{"compound": "Pb2VReO6 (lead vanadium rhenium oxide)", "space_group": "#12", "method": "r2SCAN", "remark": "another spin order may be lower", "magnetic moment [μB per formula unit]": 3.0}
{"compound": "Cs2TaCl4F2", "space_group": "#12", "method": "r2SCAN+rVV10", "magnetic moment [μB per formula unit]": 0.00}
{"compound": "Li3AlF6", "space_group": "R3", "method": "PBE0", "magnetic moment [μB per formula unit]": 0.00}
{"compound": "BaGa2O4 (barium gallium oxide)", "space_group": "#66", "method": "r2SCAN", "magnetic moment [μB per formula unit]": 0.00}
{"compound": "Sc3Ti2N5 (scandium titanium nitride)", "space_group": "#139", "method": "r2SCAN", "magnetic moment [μB per formula unit]": 0.00}
{"compound": "GaMoO3 (gallium molybdenum oxide)", "space_group": "#155", "method": "r2SCAN+U", "magnetic moment [μB per formula unit]": 0.00}
{"compound": "Ba3Si4P6", "space_group": "P21/m", "method": "r2SCAN", "magnetic moment [μB per formula unit]": 0.00}
{"compound": "Cd-Ni compound CdNi2", "space_group": "#62", "method": "AM05", "magnetic moment [μB per formula unit]": 0.19}
{"compound": "NaLi3N (sodium lithium nitride)", "space_group": "#156", "method": "r2SCAN+rVV10", "magnetic moment [μB per formula unit]": 0.00}
{"compound": "Fe2CoNi", "space_group": "I-4m2", "method": "revPBE", "remark": "another spin order may be lower", "magnetic moment [μB per formula unit]": 7.28}
{"compound": "CaEuCdSb2 (calcium europium cadmium antimonide)", "space_group": "#36", "method": "r2SCAN+rVV10", "remark": "the magnetic order is undecided", "magnetic moment [μB per formula unit]": 7.0}
{"compound": "YCBr", "space_group": "#12", "method": "optB86b-vdW", "magnetic moment [μB per formula unit]": 0.00}
{"compound": "K3Au3SbAs", "space_group": "#160", "method": "r2SCAN+rVV10", "magnetic moment [μB per formula unit]": 0.00}
{"compound": "Cs4Pb4Sn5", "space_group": "I4mm", "method": "PBE", "magnetic moment [μB per formula unit]": 0.00}
{"compound": "Mg-Au-Al compound Mg3Au2Al5", "space_group": "#12", "method": "r2SCAN", "magnetic moment [μB per formula unit]": 0.00}
{"compound": "WV3O8", "space_group": "Cmmm", "method": "optB88-vdW+U", "remark": "other calculations of this phase find no net moment", "magnetic moment [μB per formula unit]": 5.00}
{"compound": "HfZr3N2 (hafnium zirconium nitride)", "space_group": "#166", "method": "r2SCAN+rVV10", "magnetic moment [μB per formula unit]": 0.00}
{"compound": "Li-Hg compound Li8Hg", "space_group": "#162", "method": "r2SCAN", "magnetic moment [μB per formula unit]": 0.00}
{"compound": "Ce2UTaN4 (cerium uranium tantalum nitride)", "space_group": "#10", "method": "r2SCAN", "magnetic moment [μB per formula unit]": 0.66}
{"compound": "Zr16AsO31", "space_group": "#1", "method": "r2SCAN", "remark": "the magnetic order is undecided", "magnetic moment [μB per formula unit]": 1.00}
{"compound": "CaHf4O9 (calcium hafnium oxide)", "space_group": "#82", "method": "r2SCAN", "magnetic moment [μB per formula unit]": 0.00}
{"compound": "FeNiAl2", "space_group": "Fm-3m", "method": "r2SCAN", "magnetic moment [μB per formula unit]": 0.00}
{"compound": "RbInI2 (rubidium indium iodide)", "space_group": "#62", "method": "r2SCAN+rVV10", "magnetic moment [μB per formula unit]": 0.00}
{"compound": "Rb2MnCl5 (rubidium manganese chloride)", "space_group": "#129", "method": "r2SCAN+U+rVV10", "remark": "the magnetic order is undecided", "magnetic moment [μB per formula unit]": 4.0}